| Crystal | Symmetry | Functional | Volume of the unit cell (Z = 4) [Å³] |
|---|---|---|---|
| Mg1 O3 Si1 | C2/m, #12 | SevenNet-l3i5 (machine-learned potential) | 206.7 |